First-principles data

Formula  Symmetry  Case  Method  Result  measured
CrVO4-type vanadium(III) orthophosphate  Cmcm  start: r²SCAN  spin-polarised G0W0 from r²SCAN  G0W0 quasiparticle energy of the lowest unoccupied d level measured from E_C (r2SCAN start) 0.00 eV  -
rhombohedral ordered CdTe0.75Se0.25  R3m  300 K  r²SCAN+rVV10  frequency below which phonons contribute 50% of κ_L 25 cm⁻¹; frequency below which phonons contribute 90% of κ_L 58 cm⁻¹  -
anatase-type tin(IV) oxide  -  -  MS-B86bl  relative total energy (Pbcn phase taken as zero) 34.25 meV/atom  -
orthorhombic ZrRhGa4  Cmcm  -  r2SCAN meta-GGA  mean Bader charge on zirconium atoms 1.51 e; mean Bader charge on rhodium atoms -1.19 e; mean Bader charge on gallium atoms -0.08 e  -
I-42d AgAlSe2(101) on P-4m2 InGaAs2(100) [zincblende (110)]  -  -  r²SCAN+rVV10  work of separation per unit area 0.54 J m⁻²; minimum interfacial distance 2.52 Å; interface dipole potential 0.29 eV  -
orthorhombic BaNb2O4  Pbcm  v_O defect, 4d position, fractional coordinates 0.48, 0.65, 0.25, optimal growth conditions for forming this defect  r²SCAN with HSE06 band edges  E_form (E_F at midgap) 1.21 eV  -
SrV2O5  Pmmn  at 300 K  r²SCAN+U  lattice thermal conductivity (k_L) 7.2 W/m-K; κ_L (isotopically pure) 7.3 W/m-K; lattice thermal conductivity including grain-boundary scattering (100 nm grains) 5.0 W/m-K; thermal diffusivity α (lattice only) 3.1 mm²/s; constant-volume volumetric heat capacity ρc_v 2.32 MJ/(m³ K); heat-capacity-weighted anharmonic linewidth-to-frequency ratio in percent 1.5  -
monoclinic Ca2Ag3RuO6  C2/m  -  r²SCAN and HSE06  optical dielectric constant 5.41; ionic part of the relative permittivity 4.69; optical index n 2.33; Δn 0.174; below-bandgap Fresnel reflectance 0.159; electronic polarizability 25.4 Å³ per formula unit  -
triclinic C26H30Cu2N4O10  P-1  -  r²SCAN+rVV10  elastic constant C11 39.6 GPa; elastic constant C12 25.1 GPa; elastic constant C13 9.3 GPa; elastic constant C22 27.5 GPa; elastic constant C23 15.4 GPa; elastic constant C33 35.8 GPa  -
hexagonal iron monotelluride  P63/mmc  -  r²SCAN+rVV10  D_calc 7.44 g/cm3; cohesive energy E_c 3.67 eV per atom; density of states at the Fermi level 0.681 per eV per atom  FeTe (P4/nmm): density = 6.8 g/cm³, cohesive energy = 650 kJ/mol (heats of formation)
rhombohedral PbNiC2O6  R-3m  -  optB88-vdW  magnetic moment per atom 0.2 Bohr magnetons per atom  -
rock-salt lead monotelluride  -  electron carriers  HSE06 + spin-orbit coupling  max. power factor/τ (T = 300 K) 5.0 ×10¹⁰ W/(m K² s); max. power factor/τ (T = 600 K) 21 ×10¹⁰ W/(m K² s); max. power factor/τ (T = 900 K) 50 ×10¹⁰ W/(m K² s)  -